DFT results

crystal, symmetry, functional, result
KSiBO₄, No. 159, r2SCAN, conventional cell volume (Z = 2) 163.0 Å³
Hg4Se3Te, R3m, PBEsol, conventional cell volume (hexagonal axes) 729.3 Å³; number of formula units Z 3; volume per atom 30.39 Å³
Sn3SbSe6, P21/m, r2SCAN+rVV10, conventional cell volume (Z = 2) 542.0 Å³
Ba2ZrSnO6, P4/mmm, rigid-ion Morse (force field), conventional cell volume 144.1 Å³; number of formula units Z 1; volume per atom 14.41 Å³
A15 Ti₃Ir, -, MS-PBEl, conventional cell volume (8 atoms) 125.0 Å³
RbLiPtF₆, No. 149, r2SCAN+SOC, conventional cell volume (9 atoms) 148.4 Å³
double perovskite Cs₂NaBiBr₆, -, MACE-MPA-0 (machine-learned potential), conventional cell volume 1577 Å³; number of formula units Z 4; volume per atom 39.42 Å³
NaRuO3, C2/m, r2SCAN, conventional cell volume (Z = 4) 236.0 Å³
tungsten triselenide (WSe₃), No. 1, r2SCAN+rVV10, conventional cell volume (Z = 18) 1630 Å³; volume per atom 22.64 Å³
Sc6InSnC2, Fm-3m, vdW-DF2, conventional cell volume 788.2 Å³; number of formula units Z 4
YRu₂Si₂, No. 139, r2SCAN, conventional cell volume (10 atoms) 165.5 Å³
ZrAlB₄, No. 47, PET-MAD-S 1.6 (machine-learned potential), conventional cell volume 57.91 Å³; number of formula units Z 1